{"compound": "Hg2Zn3S2Te3", "space_group": "R3m", "method": "DFT-HSE06", "volume of the unit cell (hexagonal axes, 30 atoms) [Å³]": 829.5, "volume per atom [Å³]": 27.65}
{"compound": "intermetallic BaLaAg2Sn2", "space_group": "P-3m1", "method": "DFT-PBEsol", "volume of the conventional unit cell (6 atoms) [Å³]": 168.7, "volume per atom [Å³]": 28.12}